Computed values

We ran r²SCAN+U on BaPuCl5 (C2/c) and found that its Pu-projected spin moment magnitude from a calculation with spin-orbit coupling is 4.54 μ_B and its total spin magnetization with SOC is 4.86 μB per formula unit. When I-42d MgSiAs2(001) on F-43m CdS(100), fit 2 is calculated with r²SCAN+rVV10 with HSE06 band edges (remark: not checked against measurements), the valence band discontinuity ΔEv (positive if higher in MgSiAs2) is 0.91 eV and the conduction band discontinuity ΔEc (positive if higher in MgSiAs2) is 0.56 eV. When cubic RbAu(100) covered by cubic ZnGa2O4(100), coincidence cell 2 is calculated with r²SCAN+rVV10 with HSE06 band edges, the valence band discontinuity ΔEv (positive if higher in ZnGa2O4) is -3.82 eV and the conduction band discontinuity ΔEc (positive if higher in ZnGa2O4) is 0.423 eV. When a (111)-oriented Ba2PdGaSiP surface (Pmm2) is calculated with RPBE, the *CO adsorption energy ΔE from RPBE is -1.13 eV. We ran r2SCAN on CaNiRh2Ga4 (R-3m) and found that its closest Ni–Ga contact distance is 2.52 Å, its closest Rh–Ga contact distance is 2.53 Å and its closest Ca–Ga contact distance is 3.07 Å. When ordered CdHf0.5Ti0.5O3 (R3) (+1.5% strain applied along the [0001] axis) is calculated with N12, the mean atomic volume is 12.4 Å^3/atom. When Eu_W in ordered W0.5Mo0.5Se2 (Cmm2) is calculated with r²SCAN+rVV10 with HSE06 band edges, the acceptor level (-/0) above Ev is 0.35 eV, the acceptor level (-/0) below Ec is 1.14 eV, the double acceptor level (2-/-) above Ev is 0.72 eV, the double acceptor level (2-/-) below Ec is 0.78 eV, the triple acceptor level (3-/2-) above Ev is 1.36 eV and the triple acceptor level (3-/2-) below Ec is 0.14 eV. We ran r²SCAN+U on RbNpTiO5 (C2/c) and found that its mean atoms-in-molecules (AIM) charge on Rb is 0.86 e, its mean atoms-in-molecules (AIM) charge on Np is 2.78 e, its mean atoms-in-molecules (AIM) charge on Ti is 2.28 e and its mean atoms-in-molecules (AIM) charge on O is -1.18 e. When IrAgPtNiAl4 (Pmmm) is calculated with PBEsol, the lowest optical phonon frequency at Γ (imaginary shown as negative) is -49.91 cm⁻¹. We ran Boltzmann equation in PET-MAD, on a structure that the potential relaxed and DFT didn't on rutile HfO2 (P42/mnm) (temperature: 300, grain: 20) and found that its orientationally averaged κph at T = 300 K from the BTE with MLIP force constants is 25.09 W m⁻¹ K⁻¹, its BTE-calculated κ_latt in the direction of easiest heat flow at 300 K (ML interatomic potential) is 31.28 W m⁻¹ K⁻¹, its min. principal κL (300 K, BTE, MLIP) is 22.00 W m⁻¹ K⁻¹, its lattice thermal conductivity anisotropy ratio κ_max/κ_min at 300 K (BTE, machine-learned potential) is 1.42, its average isotopically pure lattice thermal conductivity at 300 K (BTE, machine-learning potential) is 25.24 W m⁻¹ K⁻¹ and its average phonon broadening relative to mode frequency at 300 K from the BTE with a machine-learning force field is 1.40 %. When HfO2 (phase not stated) is measured, the thermal conductivity is 1.7 W/(m K). We ran r2SCAN on pyrite-type GeN2 (+1.5% biaxial (001) strain at constant perpendicular cell length) and found that its static k value is 16.0. When HfV2H4 (I41/a) is calculated with r2SCAN, the ΔEf is -0.35 eV/atom. We ran r²SCAN+rVV10 on the (33-1) surface of Hg2CdTe3 (Cc) and found that its surface energy γ is 0.30 J/m2. When BaY2Te4 (Pnma) is calculated with r²SCAN+rVV10, the largest phonon frequency in the Brillouin zone is 202 cm⁻¹, the zone-center wavenumber νLO of the highest longitudinal mode is 202 cm⁻¹, the mean phonon frequency is 103 cm⁻¹, the equivalent Debye temperature for the first phonon frequency moment is 198 K, the largest gap in the phonon spectrum is 0 cm⁻¹ and the phonon zero-point energy EZP is 19.2 meV atom⁻¹. We ran r2SCAN on K2YF6 (P-62m) and found that its net spin moment is 0.11 μB/atom. We ran PBEsol+DMFT at 600 K with a fixed double counting on NiHg4 (Im-3m) and found that its proportion of states on the magnetic ions at the poorer edge of the DMFT band gap, defined as 0 if the gap is absent or set by a broad band is 0.00 %. When MgAu6Ge (I4/mmm) is calculated with r2SCAN, the unscreened intraband plasma energy is 6.30 eV, the smallest principal Drude plasma energy ħω_p is 5.57 eV, the −Re(ε)/Im(ε) at a wavelength of 633 nm is 0.75, the solar absorptance at zero transmittance is 29 %, the visible light transmittance of a 10 nm film is 27 % and the bandwidth of hyperbolic dispersion is 0.00 eV. When ordered Cs1.5Rb0.5N3Br (P4) (lattice fixed to that of Cs3RbN6I2) is calculated with HSE06, the theoretical band gap is 4.96 eV. When LaNi2Si2 (I4/mmm) is calculated with r2SCAN (remark: metallic, and in good metals electrons carry most of the heat), the electron thermal conductivity ke at 300 K (WF law) is 28 W m⁻¹ K⁻¹, the ratio of bulk modulus to shear modulus is 1.94, the P-wave velocity VP is 5.74 km s⁻¹, the shear sound velocity is 3.17 km s⁻¹, the mean sound velocity vm is 3.53 km s⁻¹, the Debye temperature is 415 K and the κ_min is 1.0 W m⁻¹ K⁻¹. We ran HSE06+SOC on holes in GaH2(BH4) (C2/c) and found that its S at carrier concentration 1e+18 cm⁻³ and T = 900 K is 745 μV K⁻¹, its S at carrier concentration 1e+19 cm⁻³ and T = 900 K is 546 μV K⁻¹, its S at carrier concentration 1e+20 cm⁻³ and T = 900 K is 349 μV K⁻¹ and its S at carrier concentration 1e+21 cm⁻³ and T = 900 K is 160 μV K⁻¹. When La2Pt4AgAs3 (P-4m2) is calculated with r2SCAN, the bandgap calculated with spin–orbit coupling (SOC) is 0.00 eV. We ran r2SCAN on SrAg2SiSe2S2 (C2) and found that its slope of Eg versus pressure is -34.1 meV/GPa, its theoretical volume deformation potential of the band gap aV is 1.39 eV, its theoretical volume deformation potential of the minimum direct band gap is 2.20 eV and its bulk modulus −V(∂P/∂V) is 40.8 GPa. We ran r²SCAN+U on Ba4Nd4Cu4MnTi3O22 (P4mm) (remark: 4f moments left out; the magnetic order is undecided) and found that its net spin moment is 0.08 μB/atom. When Na4TiSe4 (C2/c) is calculated with r²SCAN+rVV10, the energy above hull (E_hull) is 0.0 meV atom⁻¹, the cohesive energy of the solid is 3.58 eV/atom and the volumetric mass density is 3.39 g/cm³.